Calculations on LaPd$_3$Se$_4$ (Pm$\bar{3}$n) with DFT-r2SCAN yield a total magnetization of 0.00 μB per formula unit.
Calculations on Cr3Ga (Pm-3n) with DFT-PBE yield a total magnetization of 0.00 μB per formula unit.
With r²SCAN+rVV10, we obtain for antimony sulfochloride (Pnma) a total magnetization of 0.00 μB per formula unit.
With r²SCAN+rVV10, we obtain for Co$_2$Pt$_2$Ni$_3$ (R$\bar{3}$m) (remark: another spin order may be lower) a total magnetization of 6.84 μB per formula unit.
Calculations on BiNi$_3$F$_{12}$ (Im$\bar{3}$m) with DFT-r2SCAN (remark: another spin order may be lower) yield a total magnetization of 6.42 μB per formula unit.
With DFT-HSE06, we obtain for Cu$_2$MnSnTeSe$_3$ (Cm) (remark: other calculations of this phase find no net moment) a total magnetization of 5.00 μB per formula unit.
With DFT-r2SCAN, we obtain for Ca$_2$MnPdSi (Cmcm) a total magnetization of 0.00 μB per formula unit.
With DFT-r2SCAN, we obtain for Rb$_2$KCdF$_6$ (P2$_1$/c) a total magnetization of 1.0 μB per formula unit.
Calculations on Fe$_2$Co$_7$Ni$_3$ (Cm) with DFT-PBEsol (remark: another spin order may be lower) yield a total magnetization of 18.18 μB per formula unit.
With DFT-r2SCAN, we obtain for potassium yttrium diphosphate (P2$_1$/m) a total magnetization of 0.00 μB per formula unit.
Calculations on CuMn2Br5 (Cm) with r²SCAN+U+rVV10 yield a total magnetization of 0.00 μB per formula unit.
With DFT-r2SCAN, we obtain for tetragonal erbium palladium silicide ErPd5Si (No. 123) (remark: 4f moments left out) a total magnetization of 0.00 μB per formula unit.